{"formula": "orthorhombic K2NaLiS2", "sg": "Ibam", "xc": "r2SCAN", "principal EFG component V_zz at the K site [×10²¹ V/m²]": 1.06, "K-site field-gradient asymmetry parameter": 0.50, "K quadrupolar coupling magnitude [MHz]": 1.54, "frequency of the uppermost K NQR line [MHz]": 0.802, "principal EFG component V_zz at the Na site [×10²¹ V/m²]": -0.63, "Na-site field-gradient asymmetry parameter": 0.77}
{"formula": "triclinic Fe5P6TeO24", "sg": "P1", "xc": "r2SCAN+U", "principal EFG component V_zz at the Te site [×10²¹ V/m²]": -4.72, "Te-site field-gradient asymmetry parameter": 0.24}
{"formula": "cryolite-type sodium hexafluoroscandate", "xc": "r2SCAN", "principal EFG component V_zz at the Sc site [×10²¹ V/m²]": 0.91, "Sc-site field-gradient asymmetry parameter": 0.88, "Sc quadrupolar coupling magnitude [MHz]": 4.83, "frequency of the uppermost Sc NQR line [MHz]": 0.949}
{"formula": "monoclinic Sr10Mg5W2Mo3O30", "sg": "C2/m", "xc": "r2SCAN", "principal EFG component V_zz at the W site [×10²¹ V/m²]": 1.50, "W-site field-gradient asymmetry parameter": 0.68}
{"formula": "monoclinic KTcBrCl6", "sg": "C2", "xc": "r2SCAN+rVV10", "principal EFG component V_zz at the K site [×10²¹ V/m²]": -1.93, "K-site field-gradient asymmetry parameter": 0.82, "K quadrupolar coupling magnitude [MHz]": 2.81, "frequency of the uppermost K NQR line [MHz]": 1.56, "principal EFG component V_zz at the Tc site [×10²¹ V/m²]": -8.06, "Tc-site field-gradient asymmetry parameter": 0.08}
{"formula": "tetragonal Ba3Rh4Si16", "sg": "I4/mmm", "xc": "r2SCAN", "principal EFG component V_zz at the Rh site [×10²¹ V/m²]": 4.09, "Rh-site field-gradient asymmetry parameter": 0.62}
{"formula": "triclinic C16H17IN2O3", "sg": "P-1", "xc": "r2SCAN+rVV10", "principal EFG component V_zz at the I site [×10²¹ V/m²]": 112, "I-site field-gradient asymmetry parameter": 0.04, "I quadrupolar coupling magnitude [MHz]": 1868, "frequency of the uppermost I NQR line [MHz]": 560}
{"formula": "monoclinic Sr2ZnGa3", "sg": "Cm", "xc": "r2SCAN", "principal EFG component V_zz at the Zn site [×10²¹ V/m²]": 2.66, "Zn-site field-gradient asymmetry parameter": 0.35, "Zn quadrupolar coupling magnitude [MHz]": 7.86, "frequency of the uppermost Zn NQR line [MHz]": 2.30}
{"formula": "rhombohedral lanthanum scandate", "sg": "R-3c", "xc": "r2SCAN", "principal EFG component V_zz at the La site [×10²¹ V/m²]": 17.8, "La-site field-gradient asymmetry parameter": 0.00, "La quadrupolar coupling magnitude [MHz]": 88.4, "frequency of the uppermost La NQR line [MHz]": 18.9, "principal EFG component V_zz at the Sc site [×10²¹ V/m²]": 1.50, "Sc-site field-gradient asymmetry parameter": 0.00}
{"formula": "orthorhombic Ca3AgSn", "sg": "Cmcm", "xc": "r2SCAN", "principal EFG component V_zz at the Ag site [×10²¹ V/m²]": -1.57, "Ag-site field-gradient asymmetry parameter": 0.05, "principal EFG component V_zz at the Sn site [×10²¹ V/m²]": 4.77, "Sn-site field-gradient asymmetry parameter": 0.19}
{"formula": "GaSF", "sg": "Pnnm", "xc": "r2SCAN+rVV10", "principal EFG component V_zz at the Ga site [×10²¹ V/m²]": -3.73, "Ga-site field-gradient asymmetry parameter": 0.78, "Ga quadrupolar coupling magnitude [MHz]": 15.4, "frequency of the uppermost Ga NQR line [MHz]": 8.46, "principal EFG component V_zz at the S site [×10²¹ V/m²]": -8.77, "S-site field-gradient asymmetry parameter": 0.19}
{"formula": "K2C2O4", "sg": "Pbam", "xc": "r2SCAN", "principal EFG component V_zz at the K site [×10²¹ V/m²]": 0.93, "K-site field-gradient asymmetry parameter": 0.24, "K quadrupolar coupling magnitude [MHz]": 1.35, "frequency of the uppermost K NQR line [MHz]": 0.683, "principal EFG component V_zz at the C site [×10²¹ V/m²]": 3.88, "C-site field-gradient asymmetry parameter": 0.19}
{"formula": "triclinic C11H10ClCuN3O2", "sg": "P-1", "xc": "r2SCAN+rVV10", "principal EFG component V_zz at the Cu site [×10²¹ V/m²]": -15.0, "Cu-site field-gradient asymmetry parameter": 0.15, "Cu quadrupolar coupling magnitude [MHz]": 79.9, "frequency of the uppermost Cu NQR line [MHz]": 40.1, "principal EFG component V_zz at the Cl site [×10²¹ V/m²]": 3.91, "Cl-site field-gradient asymmetry parameter": 0.50}
{"formula": "cubic YCu6O8", "sg": "Fm-3m", "xc": "r2SCAN", "principal EFG component V_zz at the O site [×10²¹ V/m²]": -12.8, "O-site field-gradient asymmetry parameter": 0.13, "O quadrupolar coupling magnitude [MHz]": 7.92, "frequency of the uppermost O NQR line [MHz]": 2.37}
{"formula": "monoclinic AgAu2Zn6", "sg": "C2/m", "xc": "r2SCAN", "principal EFG component V_zz at the Ag site [×10²¹ V/m²]": -3.32}
{"formula": "tetragonal Zr2V2SnSi", "sg": "P4mm", "xc": "r2SCAN", "principal EFG component V_zz at the Si site [×10²¹ V/m²]": -1.09, "Si-site field-gradient asymmetry parameter": 0.00}
{"formula": "YCdZn", "sg": "P-62m", "xc": "r2SCAN", "principal EFG component V_zz at the Y site [×10²¹ V/m²]": -3.59, "Y-site field-gradient asymmetry parameter": 0.85, "principal EFG component V_zz at the Cd site [×10²¹ V/m²]": -5.19, "Cd-site field-gradient asymmetry parameter": 0.09}
{"formula": "monoclinic La2Rh2Ge", "sg": "C2/c", "xc": "r2SCAN", "principal EFG component V_zz at the La site [×10²¹ V/m²]": -10.9, "La-site field-gradient asymmetry parameter": 0.99, "La quadrupolar coupling magnitude [MHz]": 54.1, "frequency of the uppermost La NQR line [MHz]": 10.4, "principal EFG component V_zz at the Rh site [×10²¹ V/m²]": 16.2, "Rh-site field-gradient asymmetry parameter": 0.40}
{"formula": "monoclinic La6Bi2Te3S", "sg": "C2/m", "xc": "r2SCAN+rVV10", "principal EFG component V_zz at the Bi site [×10²¹ V/m²]": 4.06, "Bi-site field-gradient asymmetry parameter": 0.26, "Bi quadrupolar coupling magnitude [MHz]": 41.5, "frequency of the uppermost Bi NQR line [MHz]": 6.87, "principal EFG component V_zz at the S site [×10²¹ V/m²]": -1.50, "S-site field-gradient asymmetry parameter": 0.12}
{"formula": "orthorhombic Zr2TaAg", "sg": "Pmmm", "xc": "r2SCAN", "principal EFG component V_zz at the Zr site [×10²¹ V/m²]": 2.36, "Zr-site field-gradient asymmetry parameter": 0.91, "Zr quadrupolar coupling magnitude [MHz]": 10.0, "frequency of the uppermost Zr NQR line [MHz]": 2.70, "principal EFG component V_zz at the Ta site [×10²¹ V/m²]": 25.1, "Ta-site field-gradient asymmetry parameter": 0.74}
{"formula": "tetragonal PrCo4B4", "sg": "P42/n", "xc": "r2SCAN", "principal EFG component V_zz at the Co site [×10²¹ V/m²]": -2.24, "Co-site field-gradient asymmetry parameter": 0.67, "Co quadrupolar coupling magnitude [MHz]": 22.7, "frequency of the uppermost Co NQR line [MHz]": 4.64, "principal EFG component V_zz at the B site [×10²¹ V/m²]": 1.17, "B-site field-gradient asymmetry parameter": 0.55}
{"formula": "tetragonal CH3LaO7S", "sg": "P43", "xc": "r2SCAN+rVV10", "principal EFG component V_zz at the La site [×10²¹ V/m²]": -9.27, "La-site field-gradient asymmetry parameter": 0.46, "La quadrupolar coupling magnitude [MHz]": 46.2, "frequency of the uppermost La NQR line [MHz]": 9.67, "principal EFG component V_zz at the C site [×10²¹ V/m²]": 4.51, "C-site field-gradient asymmetry parameter": 0.56}
{"formula": "Ba3SiF", "sg": "C2/m", "xc": "r2SCAN+rVV10", "principal EFG component V_zz at the Si site [×10²¹ V/m²]": 4.50, "Si-site field-gradient asymmetry parameter": 0.52, "principal EFG component V_zz at the F site [×10²¹ V/m²]": -0.92, "F-site field-gradient asymmetry parameter": 0.16}
{"formula": "monoclinic Sc4CNS2", "sg": "P2/m", "xc": "r2SCAN", "principal EFG component V_zz at the C site [×10²¹ V/m²]": 0.20, "C-site field-gradient asymmetry parameter": 0.33, "principal EFG component V_zz at the N site [×10²¹ V/m²]": -0.27, "N-site field-gradient asymmetry parameter": 0.62, "N quadrupolar coupling magnitude [MHz]": 0.132, "frequency of the uppermost N NQR line [MHz]": 0.119}